At the r²SCAN level, PaPtP (I41md) (element: Pt) shows a mean Pt 4f7/2 core-level shift due to screening of 0.68 eV.